r2SCAN meta-GGA run on In5P2N2Sb in C2 finished: cell volume (20 atoms) = 449.2 Å³
HSE06 hybrid DFT run on BaWO4 in P4/nbm finished: cell volume (12 atoms) = 203.8 Å³
r2SCAN+rVV10 run on Mg(OH)F in R-3m finished: cell volume (hexagonal axes, 24 atoms) = 214.6 Å³
PET-OMAD-S (machine-learned potential) run on Nb3Pt4 in I4/mmm finished: cell volume = 227.6 Å³, number of atoms in the cell = 14
DFT-LDA run on B6NSb5 in P3m1 finished: cell volume = 191.0 Å³, number of formula units Z = 1
r2SCAN meta-GGA run on Ag5Zn4Al in P4/mmm finished: cell volume = 156.1 Å³, number of formula units Z = 1, volume per atom = 15.61 Å³
r2SCAN+rVV10 run on brannerite-type ZnV2O6 finished: cell volume (Z = 2) = 193.9 Å³
r2SCAN meta-GGA run on Ta3Tc in P4/mmm finished: cell volume (Z = 1) = 67.80 Å³
r2SCAN meta-GGA run on Li4MgOsO6 in C2 finished: cell volume (Z = 2) = 213.8 Å³, volume per atom = 8.910 Å³
r2SCAN meta-GGA run on TiO in P-6m2 finished: cell volume = 19.18 Å³, number of atoms in the cell = 2
r2SCAN meta-GGA run on LiMgB13C in Ima2 finished: cell volume = 468.5 Å³, number of atoms in the cell = 64
r2SCAN meta-GGA run on VWRe in P4mm finished: cell volume = 87.24 Å³, number of formula units Z = 2, volume per atom = 14.54 Å³
r2SCAN meta-GGA run on MgW15Rh48 in Fmm2 finished: cell volume (Z = 4) = 3597 Å³
r2SCAN+rVV10 run on Fr2KScBr6 in Fm-3m finished: cell volume (Z = 4) = 1485 Å³
DFT (PBEsol) run on HfZr3Pt4Ga2Bi2 in C2 finished: cell volume (24 atoms) = 501.2 Å³, volume per atom = 20.88 Å³
HSE06 hybrid DFT run on chalcopyrite BeGeN2 finished: cell volume (Z = 4) = 146.1 Å³, volume per atom = 9.132 Å³